Simulation summary

AgMgRhF6 in P-31c, No. 163; r²SCAN; highest polar longitudinal frequency 571 cm-1